compound & symmetry & theory & result \\
\hline
MoPt2-type Pt$_{2}$V & #71 & DFT (r2SCAN) & unit cell volume 86.43 Å³; number of formula units Z 2 \\
TiSiTa$_{2}$C$_{4}$ & #10 & DFT (PBEsol) & unit cell volume (8 atoms) 80.80 Å³; volume per atom 10.10 Å³ \\
Rh$_{3}$Er$_{2}$Ge$_{5}$ & #15 & DFT (r2SCAN) & unit cell volume (40 atoms) 698.0 Å³; volume per atom 17.45 Å³ \\
Ag3Cl2Br & I4/mmm & GFN1-xTB (tight binding) & unit cell volume (Z = 2) 275.2 Å³ \\
GaAl2P3 & P3m1 & DFT-LDA & conventional cell volume (6 atoms) 120.5 Å³ \\
spinel CdIn2O4 & Fd-3m & MACE-MPA-0+D3(BJ) (machine-learned potential) & unit-cell volume 794.0 Å³; number of atoms in the cell 56 \\
YMn3Co3P4 & P-6m2 & DFT (PBE) & unit-cell volume (Z = 1) 133.4 Å³; volume per atom 12.13 Å³ \\
Mo3FeCo2B3 & Amm2 & DFT (PBEsol) & unit cell volume (18 atoms) 181.6 Å³; volume per atom 10.09 Å³ \\
AuAg$_{2}$MnS$_{4}$ & #121 & r²SCAN+rVV10 & unit cell volume (16 atoms) 339.3 Å³; volume per atom 21.21 Å³ \\
divanadium carbide & #164 & DFT (r2SCAN) & cell volume V 32.28 Å³; number of atoms in the cell 3 \\
Sn$_{2}$InPtBa & #44 & r²SCAN+D3(BJ)+SOC & conventional cell volume 265.6 Å³; number of atoms in the cell 10 \\
Tl3Au4Te3 & P21/m & r²SCAN+rVV10 & unit cell volume 567.8 Å³; number of atoms in the cell 20 \\